Computed values

r2SCAN predicts that Pd3Au7 (space group C2/m) has an energy above hull of 5 meV/atom, a cohesive energy of 3.72 eV/atom, a states at Fermi level of 0.29 per eV per atom, an unenhanced Sommerfeld coefficient of 6.8 mJ/(mol K²), a density of 16.9 g/cm³ and a formation energy with spin-orbit coupling of -0.103 eV/atom.